{"formula": "Sn2SrTe3", "sg": "P-3m1", "xc": "r²SCAN", "volume of the conventional unit cell [Å³]": 206.8, "number of atoms in the cell": 6}
{"formula": "CoRhBaP2", "sg": "I-4m2", "xc": "MS-PBEl", "volume of the conventional unit cell (Z = 2) [Å³]": 187.0, "volume per atom [Å³]": 18.70}
{"formula": "ordered InSe0.5S0.5", "sg": "Pmn21", "xc": "GGA-PBEsol", "volume of the conventional unit cell [Å³]": 194.2, "number of atoms in the cell": 8, "volume per atom [Å³]": 24.27}
{"formula": "Ni6Pt6CoFe", "sg": "Cm", "xc": "r²SCAN", "volume of the conventional unit cell [Å³]": 366.9, "number of formula units Z": 2, "volume per atom [Å³]": 13.10}
{"formula": "strontium monosilicide", "sg": "Pnma", "xc": "r²SCAN", "volume of the conventional unit cell [Å³]": 220.6, "number of atoms in the cell": 8, "volume per atom [Å³]": 27.58}
{"formula": "TaHfGeO6", "sg": "Imm2", "xc": "PET-OMat-S (machine-learned potential)", "volume of the conventional unit cell [Å³]": 188.9, "number of formula units Z": 2, "volume per atom [Å³]": 10.49}
{"formula": "AgPd2Ca", "sg": "I4/mmm", "xc": "GGA-PBEsol", "volume of the conventional unit cell [Å³]": 277.4, "number of atoms in the cell": 16}
{"formula": "Al2WCo2", "sg": "I4/mmm", "xc": "HSE", "remark": "doubtful", "volume of the conventional unit cell (Z = 2) [Å³]": 139.2, "volume per atom [Å³]": 13.92}
{"formula": "TaTi2GeSi5", "sg": "C2", "xc": "r²SCAN", "volume of the conventional unit cell [Å³]": 259.3, "number of formula units Z": 2, "volume per atom [Å³]": 14.41}
{"formula": "Zn4HgSTe4", "sg": "R3m", "xc": "r²SCAN50+SOC", "volume of the conventional unit cell (hexagonal axes) [Å³]": 827.7, "number of formula units Z": 3}
{"formula": "In3Ir2Y3", "sg": "P-62m", "xc": "r²SCAN", "volume of the conventional unit cell [Å³]": 183.0, "number of formula units Z": 1}
{"formula": "wadsleyite (Mg2SiO4)", "sg": "Imma", "xc": "GGA-PBEsol", "volume of the conventional unit cell [Å³]": 540.8, "number of formula units Z": 8, "volume per atom [Å³]": 9.658}
{"formula": "TaRh", "sg": "P4/mmm", "xc": "PET-OMAD-S (machine-learned potential)", "volume of the conventional unit cell (Z = 1) [Å³]": 30.74}
{"formula": "InAl2As3", "sg": "Imm2", "xc": "GFN1-xTB (tight binding)", "volume of the conventional unit cell [Å³]": 273.8, "number of atoms in the cell": 12}
{"formula": "Rb2CaThTe4", "sg": "P2/m", "xc": "r²SCAN+rVV10", "volume of the conventional unit cell [Å³]": 310.3, "number of formula units Z": 1, "volume per atom [Å³]": 38.79}
{"formula": "ZnIr2Hf", "sg": "P4/mmm", "xc": "r²SCAN", "volume of the conventional unit cell (4 atoms) [Å³]": 61.76}
{"formula": "PON", "sg": "R32", "xc": "GGA-PBE", "volume of the conventional unit cell (hexagonal axes) [Å³]": 939.6, "number of formula units Z": 18}
{"formula": "SiIn", "sg": "P63mc", "xc": "GGA-PBEsol", "volume of the conventional unit cell [Å³]": 103.7, "number of formula units Z": 2}
{"formula": "Ag2SrGe2", "sg": "I4/mmm", "xc": "DFT-LDA", "volume of the conventional unit cell (10 atoms) [Å³]": 201.4, "volume per atom [Å³]": 20.14}
{"formula": "GaRuSc", "sg": "Imma", "xc": "r²SCAN+rVV10", "volume of the conventional unit cell [Å³]": 194.4, "number of formula units Z": 4}
{"formula": "Nb2Ta5", "sg": "I4/mmm", "xc": "GGA-PBEsol", "volume of the conventional unit cell (Z = 2) [Å³]": 246.5, "volume per atom [Å³]": 17.61}
{"formula": "WPb4RaO8", "sg": "P-4n2", "xc": "r²SCAN", "volume of the conventional unit cell (Z = 2) [Å³]": 579.6}
{"formula": "MgZrTa2O8", "sg": "Cm", "xc": "PET-OMAD-S+D3(BJ) (machine-learned potential)", "volume of the conventional unit cell [Å³]": 293.8, "number of atoms in the cell": 24}
{"formula": "Cs12RhIr3F28", "sg": "Immm", "xc": "r²SCAN", "volume of the conventional unit cell [Å³]": 1808, "number of atoms in the cell": 88}